HSE run on BaAgSe2 [P4/nmm] finished: theoretical bandgap = 0.0 eV